First-principles data

- sodalite-type Mg4P6N12S(321) slab: DFT-r2SCAN (remark: may be polar) γ_surf 2.24 J m⁻²
- rhombohedral LiTlAg2Br6 in R3: r2SCAN+rVV10 density of states effective mass for electrons 0.39 mₑ, conduction band effective density of states Nc at 300 K 6.1e+18 per cm³, E_CB2 − E_CB1 2.83 eV, mh 2.4 mₑ, mdh* 5.3 mₑ, effective density of states in the valence band at 300 K 3.1e+20 per cm³